With DFT (r2SCAN), we obtain for Pb7In16HfO40 (#42) a volume of the conventional unit cell of 3812 Å³ and a number of atoms in the cell of 256.

Calculations on TiRhCu2 (#139) with r2SCAN+rVV10 yield a volume of the conventional unit cell of 102.7 Å³ and a number of formula units Z of 2.

With DFT (r2SCAN), we obtain for Ti4V2C3S3 (#15) a volume of the conventional unit cell (Z = 4) of 578.9 Å³ and a volume per atom of 12.06 Å³.

With DFT (r2SCAN), we obtain for BaLa2O4 (#227) a volume of the conventional unit cell of 1152 Å³ and a number of formula units Z of 8.

Calculations on ferroelectric lithium metaniobate (#161) with DFT (PBE) yield a volume of the conventional unit cell (hexagonal axes, Z = 6) of 326.1 Å³.

Calculations on LiGaSn (#69) with BEEF-vdW (remark: doubtful: it relaxed to a cell whose proportions differ from the given one's by over 8%) yield a volume of the conventional unit cell (24 atoms) of 540.9 Å³.

With r2SCAN+rVV10, we obtain for TeF4 (P212121) a volume of the conventional unit cell of 283.0 Å³ and a number of atoms in the cell of 20.

With DFT (r2SCAN), we obtain for Ta2Ni3Ir2Pt (Amm2) a volume of the conventional unit cell (Z = 2) of 219.5 Å³ and a volume per atom of 13.72 Å³.

With MS1, we obtain for CuF3 (P6322) a volume of the conventional unit cell of 87.77 Å³, a number of atoms in the cell of 8 and a volume per atom of 10.97 Å³.

Calculations on Ag2HgGeTe2S2 (#5) with DFT (r2SCAN) yield a volume of the conventional unit cell of 439.6 Å³ and a number of formula units Z of 2.

With DFT (r2SCAN), we obtain for Sr2C12HF (P-6m2) a volume of the conventional unit cell (16 atoms) of 171.4 Å³.

With MS1, we obtain for Y2O3 (R-3c) a volume of the conventional unit cell (hexagonal axes) of 439.7 Å³, a number of formula units Z of 6 and a volume per atom of 14.66 Å³.

With DFT (PBEsol), we obtain for hafnium titanate (#47) a volume of the conventional unit cell of 136.3 Å³ and a number of atoms in the cell of 12.

With PET-OMat-S (machine-learned potential), we obtain for MgV2B6 (#191) a volume of the conventional unit cell of 74.33 Å³ and a number of formula units Z of 1.

With MS-PBEl, we obtain for Au3Pd (#25) a volume of the conventional unit cell (Z = 1) of 65.80 Å³.

Calculations on Mg2SSe (#216) with DFT-LDA yield a volume of the conventional unit cell (64 atoms) of 1543 Å³ and a volume per atom of 24.11 Å³.

With DFT (r2SCAN), we obtain for LaCuSi3 (I4mm) a volume of the conventional unit cell (10 atoms) of 177.8 Å³ and a volume per atom of 17.78 Å³.

With DFT (PBE), we obtain for CoCu3AgCd3 (#99) (remark: not the ground state) a volume of the conventional unit cell (Z = 1) of 127.5 Å³.

Calculations on Ba2In2O5 (C2/m) with DFT (PBEsol) yield a volume of the conventional unit cell of 303.8 Å³ and a number of atoms in the cell of 18.

With DFT (r2SCAN), we obtain for CuS2 (Pa-3) a volume of the conventional unit cell (Z = 4) of 193.6 Å³.

Calculations on Cr3Nb9S16 (#174) with DFT (r2SCAN) yield a volume of the conventional unit cell of 540.1 Å³, a number of atoms in the cell of 28 and a volume per atom of 19.29 Å³.

With hybrid DFT (HSE06), we obtain for Co3Al2B2 (#65) a volume of the conventional unit cell (14 atoms) of 132.3 Å³ and a volume per atom of 9.450 Å³.

Calculations on ZrSn2S6 (#12) with MACE-MPA-0+D3(BJ) (machine-learned potential) yield a volume of the conventional unit cell (18 atoms) of 398.8 Å³.

With DFT (r2SCAN), we obtain for CaVO2 (#166) a volume of the conventional unit cell (hexagonal axes) of 137.5 Å³ and a number of atoms in the cell of 12.